With r2SCAN+D3(BJ)-ATM+SOC, we obtain for Ba2AuCuAs2 (space group P-6m2) (remark: doubtful: it includes the strain energy of another functional's geometry) a formation energy of -1.0 eV per atom.
Calculations on InCu6Mg (space group Amm2) with DFT (r2SCAN) yield a formation energy of 0.0 eV per atom.
Calculations on MoWZr (space group Imma) with DFT (r2SCAN) yield a formation energy of -0.1 eV per atom.
Calculations on Al4AuNi7 (space group Pm) with DFT (r2SCAN) yield a formation energy of -0.5 eV per atom.
With WC, we obtain for InAu2Ag (space group Cmc21) a formation energy of -0.1 eV per atom.
With r2SCAN+rVV10, we obtain for In2PtGeS5 (space group P-1) a formation energy of -0.5 eV per atom.
Calculations on Pt7Hf (space group Fm-3m) with DFT (LDA) yield a formation energy of -0.5 eV per atom.
Calculations on Rh2BeO4 (space group Fd-3m) with hybrid DFT (HSE06) yield a formation energy of -1.4 eV per atom.
With DFT-PBEsol, we obtain for SnZnCu2Se2Te2 (space group P1) (P1 ordered phase, 50% dissimilar pairs) a formation energy of -0.2 eV per atom.
With DFT (r2SCAN), we obtain for LaZrSn (space group I4/mmm) a formation energy of -0.7 eV per atom.
Calculations on ordered W0.75Mo0.25C (space group P-6m2) with optPBE-vdW (remark: doubtful: it includes the strain energy of another functional's geometry) yield a formation energy of -0.2 eV per atom.
Calculations on ScSi2 (space group P6/mmm) with hybrid DFT (HSE06) (remark: doubtful: it includes the strain energy of another functional's geometry) yield a formation energy of -0.3 eV per atom.